Simulation summary

- orthorhombic EuIrZn₂ (Cmcm, No. 63): r2SCAN density 10.11 g/cm³, energy above competing phases 30 meV/atom, cohesive energy 3.49 eV/atom, states at Fermi level 0.68 per eV per atom
- hexagonal ScFe₆Ge₆ (P6/mmm, No. 191): r2SCAN density 7.53 g/cm³, energy above competing phases -13 meV/atom, cohesive energy 4.46 eV/atom, states at Fermi level 0.41 per eV per atom
- orthorhombic InHfTaN₄ (Ima2, No. 46): r2SCAN electronic permittivity 8.26, lowest optical vibration at Γ 39 cm⁻¹, highest vibration at Γ, with the longitudinal shift 792 cm⁻¹, mean frequency of the polar vibrations 186 cm⁻¹
- rhombohedral Pd₃TeO₆ (R3̄m, No. 166): HSE06+D3 formation energy -0.5 eV per atom
- MgHgS2 (P-4m2): PBEsol calculated band gap 1.1 eV
- tetragonal CsNi₂P₂ (I4/mmm, No. 139): phonons alone in PBEsol, at 300 K mean free path of electrons at 300 K 5.4 nm
- tetragonal B₂AsN (P4̄m2, No. 115): PBEsol (remark: without LO-TO splitting) highest zone-center phonon 838 cm⁻¹
- (010)-oriented orthorhombic PbHfS₃ surface (Pnma, No. 62), slab thickness = 7.6 Å: PBEsol surface ionization energy 6.4 eV